## monoclinic Ag2Cu3InSn2 (space group Pm, No. 6)
PBE results
volume of the unit cell (Z = 1): 150.4 Å³

## tetragonal Sc2MoPt9 (space group P4/mmm, No. 123)
r²SCAN results
volume of the unit cell: 187.4 Å³
number of formula units Z: 1

## AlB2-type YB2
r2SCAN+D4 results
conventional cell volume (Z = 1): 36.09 Å³

## Ca2IrAl3 (space group P63/mmc)
r²SCAN results
unit cell volume: 234.0 Å³
number of atoms in the cell: 12
volume per atom: 19.50 Å³

## Mg2CdZnO4 (space group R-3m)
RPBE results
cell volume (hexagonal axes): 267.6 Å³
number of formula units Z: 3

## tetragonal Re2MnB2 (space group P4/mbm, No. 127)
PBE results
unit cell volume: 102.5 Å³
number of atoms in the cell: 10

## trigonal HgTlPbAs (space group P3m1, No. 156)
r2SCAN+rVV10 results
unit cell volume (4 atoms): 127.7 Å³

## alpha-CsPbI3 (space group Pm-3m)
LDA results
unit-cell volume (5 atoms): 232.7 Å³

## triclinic W2SnS4Se2 (space group P1, No. 1)
rev-vdW-DF2 results
unit cell volume: 185.7 Å³
number of atoms in the cell: 9

## In5P2As3 (space group R3m)
PBE results
cell volume (hexagonal axes, 30 atoms): 849.9 Å³

## trigonal BaSrAg2P2 (space group P-3m1, No. 164)
r2SCANh results
conventional cell volume: 147.8 Å³
number of formula units Z: 1

## orthorhombic CsAgPo (space group Cmcm, No. 63)
PBE results
volume of the conventional unit cell: 572.6 Å³
number of formula units Z: 4

## monoclinic La3BiS6 (space group P21/m, No. 11)
r²SCAN results
unit cell volume (20 atoms): 515.2 Å³

## orthorhombic BaSe2 (space group Cmcm, No. 63)
PBE results
unit cell volume: 440.6 Å³
number of atoms in the cell: 12
volume per atom: 36.72 Å³

## monoclinic Na2WTcO6 (space group P21/c, No. 14)
r2SCAN+U results
unit cell volume (Z = 2): 225.6 Å³

## orthorhombic Sn2SiO6 (space group Pnnm, No. 58)
r2SCAN+rVV10 results
unit cell volume (Z = 2): 189.5 Å³